formula  symmetry  functional  reflectance at a wavelength of 450 nm [%]  reflectance at a wavelength of 550 nm [%]  reflectance at a wavelength of 633 nm [%]  reflectance at a wavelength of 650 nm [%]
LiNiZnGa  F-43m  r2SCAN  49  47  53  55